compound; space group; theory; result
BaPbO3; #160; PET-OMat-S (machine-learned potential); "unit cell volume (hexagonal axes) 247.2 Å³; number of atoms in the cell 15"
Mg2HgZnS4; #156; DFT-PBEsol; "unit cell volume 178.8 Å³; number of formula units Z 1; volume per atom 22.36 Å³"
Ba2TcO4; #139; DFT-PBEsol; unit cell volume (Z = 2) 206.7 Å³
SnSi2O6; #5; DFT-PBEsol; "unit cell volume (Z = 2) 254.6 Å³; volume per atom 14.15 Å³"
HfAlSi; #43; optB88-vdW; unit cell volume (Z = 8) 422.1 Å³
Ti2NiAs; #160; DFT-PBE; "unit cell volume (hexagonal axes) 191.9 Å³; number of atoms in the cell 12"
ordered SrSe0.25Te0.75; #65; GAM; "unit cell volume (16 atoms) 608.0 Å³; volume per atom 38.00 Å³"
InBi; #129; PET-OMat-S (machine-learned potential); "unit cell volume 125.7 Å³; number of formula units Z 2; volume per atom 31.42 Å³"
Ba2NpMoO6; #87; r²SCAN+U; "unit cell volume 304.8 Å³; number of formula units Z 2"
YSc2InN4; #139; DFT-PBEsol; "unit cell volume 198.4 Å³; number of formula units Z 2"
Sr2Cu; C2/m; DFT-r2SCAN; unit cell volume (12 atoms) 465.4 Å³
BaCu2Ga2; I4/mmm; SevenNet-0 (machine-learned potential); "unit cell volume (10 atoms) 213.8 Å³; volume per atom 21.38 Å³"